compound  symmetry  method  result  experiment
ordered Zr₀.₅Ti₀.₅O₂  No. 29  r2SCAN meta-GGA  theoretical density 5.15 g/cc; formation energy with respect to competing phases 8 meV atom⁻¹; cohesive energy (E_coh) 7.15 eV/atom  Zr0.5Ti0.5O2 (orthorhombic, Pbcn): density = 5.06 g/cm³
Th₂Ag  No. 140  r2SCAN meta-GGA  theoretical density 11.30 g/cc; formation energy with respect to competing phases 16 meV atom⁻¹; cohesive energy (E_coh) 4.98 eV/atom; DOS at the Fermi level 1.24 per eV per atom  -
Cs₃Rb₂Br₂Cl₃  No. 123  r2SCAN+rVV10  theoretical density 4.08 g/cc; formation energy with respect to competing phases 15 meV atom⁻¹; cohesive energy (E_coh) 3.28 eV/atom  -
NiS₂  No. 115  r2SCAN meta-GGA  theoretical density 3.60 g/cc; formation energy with respect to competing phases 524 meV atom⁻¹; cohesive energy (E_coh) 3.43 eV/atom; DOS at the Fermi level 1.03 per eV per atom  NiS2 (vaesite, Pa-3): density = 4.45 g/cm³ (calculated from X-ray cell)